crystal, symmetry, case, functional, surface electron affinity (EA) [eV]
monoclinic HLuOSe(100) surface, P21/m, 15.2 Å film, GGA-PBEsol, 3.02
Nb2VO6, P42/mnm, "(100) surface, ending in 3 O over Nb2V, from the bulk band edges", r²SCAN, 5.08
triclinic C12H10Cl3N2Sb(1-11) surface, P-1, "H (out of CH2) termination above HCl, H, H, half a plane of C4H2, C2Cl, CH (out of CH2) and C, from the bulk band edges", HSE, 3.30
tetragonal FGaMoO4(100) surface, P4/nmm, 6.8 Å film, r²SCAN, 4.63
orthorhombic Cu2O5Sc2(100) surface, Pna21, "O termination above Cu, Sc and O, from the bulk band edges", r²SCAN, 4.44
monoclinic La2ZnTiO6 (lanthanum zinc titanate), P21/c, "(010) slab, 5.6 Å film", BEEF-vdW, 2.59
BaSF, C2/m, "(11-2) surface, ending in F over BaS, from the bulk band edges", r²SCAN, 1.61
tetragonal AgGaMg2Se4(001) surface, I-42m, "half a plane of Mg termination above 2 Se, from the bulk band edges", r²SCAN+rVV10, 5.02
orthorhombic ordered Mg0.5Zn0.5O(010) surface, Pna21, "MgZnO2 termination above MgZnO2, pattern: 2 of 2 that end so, from the bulk band edges", r²SCAN, 3.40
monoclinic BiGaS6Y2(20-1) surface, P21/m, "S termination above Bi, from the bulk band edges", HSE, 4.12
monoclinic HfSeTe, C2/m, "nanosheet, 1 layer", r²SCAN, 4.80
orthorhombic BaC2N4Zn(100) surface, Pbca, "Zn termination above N, from the bulk band edges", r²SCAN, 1.09
rhombohedral Bi6MnSe10(0001) surface, R-3m, "Se termination above Bi, Se, Bi, Se, Se, Bi and Se, from the bulk band edges", HSE, 4.88
monoclinic Ba2Cu2Se5Th(010) surface, C2/m, 8.4 Å film, HSE, 2.76
tetragonal BaBiFS2(100) surface, P4/nmm, 6.3 Å film, vdW-DF3-opt1, 4.23
monoclinic S2SeTe2Zn5(010) surface, Cm, 8.1 Å film, r²SCAN, 3.29